monoclinic Mg3GaV4P16O48 (space group P2) by r²SCAN+U (remark: the magnetic order is undecided) → magnetic moment 0.01 μB/atom
rhombohedral Zr2MnFe3 (space group R-3m) by DFT (r2SCAN) → magnetic moment 1.18 μB/atom
CaAgGe2O6 (space group C2/c) by DFT (r2SCAN) → magnetic moment 0.00 μB/atom
orthorhombic Ni3Pt4Cu (space group Pmma) by DFT (r2SCAN) → magnetic moment 0.51 μB/atom
TiVC2 (space group P63/mmc) by DFT (r2SCAN) → magnetic moment 0.15 μB/atom
Ag3MgF7 (space group C2/m) by DFT (r2SCAN) → magnetic moment 0.00 μB/atom
Ti2FeAl2 (space group I41/amd) by DFT (r2SCAN) → magnetic moment 0.01 μB/atom
tetragonal Sc2ZrZn (space group P4/mmm) by DFT (r2SCAN) → magnetic moment 0.00 μB/atom
trigonal Na2IrF6 (space group P-31m), pressurized to 5 GPa by SOGGA → magnetic moment 0.11 μB/atom
tetragonal V2RuPt3Si4 (space group P-4m2), pressurized to 15 GPa by r²SCAN+SOC → magnetic moment 0.30 μB/atom
Hf5TaFe4 (space group P4/mmm), (110) surface, 6.6 Å film by DFT (PBEsol) (remark: doubtful) → magnetic moment 0.12 μB/atom
BaCu2TeSe (space group Pnma) by HSE06+D3 → magnetic moment 0.00 μB/atom
diopside-type CaMgGe2O6 by DFT (r2SCAN) → magnetic moment 0.00 μB/atom
monoclinic Tl2PaNpSe4 (space group P2/m) by r²SCAN+rVV10 → magnetic moment 0.00 μB/atom
orthorhombic Y3Rh (space group Pnma) by DFT (r2SCAN) → magnetic moment 0.13 μB/atom
Cd3BeO4 (space group Pmn21) by hybrid DFT (HSE06) → magnetic moment 0.00 μB/atom
Ba3MnSb2O6 (space group P-3m1) by r²SCAN+U → magnetic moment 0.00 μB/atom
Mn3As2 (space group C2/m) by DFT (r2SCAN) → magnetic moment 0.00 μB/atom
monoclinic Zr2Fe2Si2C (space group C2/m) by DFT (r2SCAN) → magnetic moment 0.00 μB/atom
tetragonal K2MnCl4Br2 (space group I4/mmm), biaxially strained by +1.2% in the (001) plane by r²SCAN+SOC → magnetic moment 0.33 μB/atom
monoclinic Sm3Co2Ge4 (space group C2/m) by DFT (r2SCAN) (remark: 4f moments left out) → magnetic moment 0.00 μB/atom
tetragonal Ti3Mo5Rh2 (space group P4/mmm) by DFT (r2SCAN) → magnetic moment 0.00 μB/atom
orthorhombic Y3Cu2Ge3 (space group Cmcm) by DFT (r2SCAN) → magnetic moment 0.13 μB/atom
tetragonal Cu2FeInS4 (space group I-42m) by DFT (r2SCAN) → magnetic moment 0.00 μB/atom